Computed values

[DFT (r2SCAN)] Mg2ScPN4 in Pmn21 (remark: signs depend on the cell's orientation): piezoelectric constant d15 = -2.9 pC/N, piezoelectric constant d24 = -4.8 pC/N, piezoelectric constant d31 = -8.8 pC/N, piezoelectric constant d32 = -4.3 pC/N, piezoelectric constant d33 = 16.9 pC/N
[DFT (r2SCAN)] Y2VO4(PO4) in I-4m2 (remark: signs depend on the cell's orientation): piezoelectric constant d15 = -4.7 pC/N, piezoelectric constant d31 = 0.4 pC/N
[DFT (r2SCAN)] Ba2MoO5 in Pna21 (remark: signs depend on the cell's orientation): piezoelectric constant d15 = 10.9 pC/N, piezoelectric constant d24 = 1.7 pC/N, piezoelectric constant d31 = 18.2 pC/N, piezoelectric constant d32 = -15.6 pC/N, piezoelectric constant d33 = 27.6 pC/N
[DFT (r2SCAN)] Rb2PbO3 in Cmc21 (remark: signs depend on the cell's orientation): piezoelectric constant d15 = 19.3 pC/N, piezoelectric constant d24 = -5.3 pC/N, piezoelectric constant d31 = 14.1 pC/N, piezoelectric constant d32 = -18.8 pC/N, piezoelectric constant d33 = 6.6 pC/N
[DFT (r2SCAN)] Ca4DyO(BO3)3 in Cm (remark: signs depend on the cell's orientation): piezoelectric constant d11 = 1.6 pC/N, piezoelectric constant d12 = 3.3 pC/N, piezoelectric constant d13 = -3.5 pC/N, piezoelectric constant d15 = 5.2 pC/N, piezoelectric constant d24 = 7.5 pC/N, piezoelectric constant d26 = 10.5 pC/N
[DFT (r2SCAN)] Sr2Ag2SeSF2 in P4mm (remark: signs depend on the cell's orientation): piezoelectric constant d15 = 2.8 pC/N, piezoelectric constant d31 = 0.4 pC/N, piezoelectric constant d33 = -0.2 pC/N
[DFT (r2SCAN)] Ba2YScO5 in Cmc21 (remark: signs depend on the cell's orientation): piezoelectric constant d15 = 9.1 pC/N, piezoelectric constant d24 = 2.8 pC/N, piezoelectric constant d31 = 0.7 pC/N, piezoelectric constant d32 = -9.8 pC/N, piezoelectric constant d33 = 26.9 pC/N
[r2SCAN+rVV10 and r2SCAN] BaAg2GeSe2S2 in C2 (remark: signs depend on the cell's orientation): piezoelectric constant d14 = -1.2 pC/N, piezoelectric constant d16 = -2.2 pC/N, piezoelectric constant d21 = -6.6 pC/N, piezoelectric constant d22 = 2.5 pC/N, piezoelectric constant d23 = 2.5 pC/N, piezoelectric constant d25 = -3.4 pC/N
[DFT (r2SCAN)] BiAlTeO6 in P312 (remark: signs depend on the cell's orientation): piezoelectric constant d14 = 0.9 pC/N, piezoelectric constant d22 = 0.1 pC/N
[r2SCAN+rVV10 and r2SCAN] GeSbF5 in P1 (remark: signs depend on the cell's orientation): piezoelectric constant d21 = -24.7 pC/N, piezoelectric constant d22 = -6.8 pC/N, piezoelectric constant d23 = 12.6 pC/N, piezoelectric constant d24 = -69.6 pC/N, piezoelectric constant d25 = -8.5 pC/N, piezoelectric constant d26 = 29.9 pC/N
[DFT (r2SCAN)] CaTaO2N in Pmc21 (remark: signs depend on the cell's orientation): piezoelectric constant d15 = 7.4 pC/N, piezoelectric constant d24 = 28.3 pC/N, piezoelectric constant d31 = -5.7 pC/N, piezoelectric constant d32 = 10.7 pC/N, piezoelectric constant d33 = 17.5 pC/N
[DFT (r2SCAN)] MgZnGeO4 in P4122 (remark: signs depend on the cell's orientation): piezoelectric constant d14 = -0.3 pC/N